Simulation summary

DFT-PBEsol run on KSrHf2O6 [P4/mmm], on the lattice of KSrNb2O6 (remark: doubtful) finished: density of states within about 0.2 eV of the Fermi level = 0.675 states/eV per atom
DFT (LDA) run on Co2NiAl [P4/mmm], at 12 GPa finished: density of states within about 0.2 eV of the Fermi level = 1.383 states/eV per atom, mean Fermi velocity = 1.994 10⁵ m/s, spin polarisation near the Fermi level = -32.21 %, largest spin moment on one atom = 0.932 μB
DFT (LDA) run on MnP-type ZrTe [Pnma], at 3 GPa finished: density of states within about 0.2 eV of the Fermi level = 0.420 states/eV per atom
DFT-HSE06 run on Zr2CoNiSi2 [C2/m], +1.5% uniaxial deformation along [100], cell otherwise fixed finished: density of states within about 0.2 eV of the Fermi level = 0.375 states/eV per atom, energy relative to the unstrained cell = 3.394 meV/atom, uniaxial stress, positive in tension = 4.902 GPa
LAK run on HfIr5In4 [P4/mmm] finished: density of states within about 0.2 eV of the Fermi level = 0.253 states/eV per atom
LDA (VWN) run on VNi8 [I4/mmm] finished: density of states within about 0.2 eV of the Fermi level = 1.417 states/eV per atom, largest spin moment on one atom = 0.000 μB
DFT-r2SCAN run on SrIr2O6 [P-31m] finished: density of states within about 0.2 eV of the Fermi level = 0.534 states/eV per atom, spin polarisation near the Fermi level = 46.67 %, largest spin moment on one atom = 0.596 μB
DFT-PBEsol run on Ta4VPd [Amm2], +2% uniaxial strain along [100] finished: density of states within about 0.2 eV of the Fermi level = 0.940 states/eV per atom, energy relative to the unstrained cell = 2.935 meV/atom, uniaxial stress, positive in tension = 2.891 GPa
DFT-PBEsol run on Sc4S3 [Cmmm], -4.5% biaxial strain in the (001) plane finished: density of states within about 0.2 eV of the Fermi level = 0.426 states/eV per atom, energy relative to the unstrained cell = 47.62 meV/atom, mean in-plane stress, positive in tension = -9.639 GPa
DFT-PBEsol run on Ag2CuIn [P4/mmm] finished: density of states within about 0.2 eV of the Fermi level = 0.288 states/eV per atom, mean Fermi velocity = 11.51 10⁵ m/s, shear modulus (Hill average) = 26.43 GPa, Young's modulus (Hill average) = 73.49 GPa, elastic constant C11 = 130.2 GPa, elastic constant C12 = 120.3 GPa
DFT-r2SCAN run on TiAl2 [P2/m] finished: density of states within about 0.2 eV of the Fermi level = 0.502 states/eV per atom, Drude plasma energy (mean over directions) = 3.956 eV, resistivity times mean free path, ρλ (mean over directions) = 15.00 10⁻¹⁶ Ω m²
HSE12s run on LaSc2Cu [P4mm], at the lattice parameters of LaY2Cu finished: density of states within about 0.2 eV of the Fermi level = 1.496 states/eV per atom, mean Fermi velocity = 1.675 10⁵ m/s
OFR2 run on Cd5SSe2Te2 [R3m] finished: density of states within about 0.2 eV of the Fermi level = 0.204 states/eV per atom
DFT (LDA) run on YV2Al4 [I4/mmm] finished: density of states within about 0.2 eV of the Fermi level = 0.634 states/eV per atom
DFT-r2SCAN run on BaPdSiGe2 [I4mm], (100) face, thickness t = 9.0 Å finished: density of states within about 0.2 eV of the Fermi level = 0.416 states/eV per atom
r2SCAN-L run on ZrNbC2 [R-3m] finished: density of states within about 0.2 eV of the Fermi level = 0.326 states/eV per atom, mean Fermi velocity = 6.211 10⁵ m/s